RPBE predicts that a (111) slab of L12 TiPt3 (Pm-3m) (remark: on (111), nearest to Pt) has an Ea(H2(g) dissociative adsorption, RPBE) of 0.24 eV, a transition-state energy ETS for dissociative adsorption of H2 with the RPBE functional of 0.24 eV and a final-state energy EFS for H2 dissociation (adjacent fragments, RPBE) of -0.43 eV.